{"formula": "Cs2PbCu2Br6", "sg": "No. 12", "xc": "HSE06", "theoretical band gap [eV]": 2.72}